Ga2Cs4Se5 in #2 / r²SCAN+rVV10 / electron density of states mass: 1.6 m_e / effective density of conduction states at 300 K: 5.1e+19 per cm³ / distance to the next conduction band: 0.03 eV / hole mass: 9.4 m_e / hole density of states mass: 8.7 m_e / effective density of valence states at 300 K: 6.4e+20 per cm³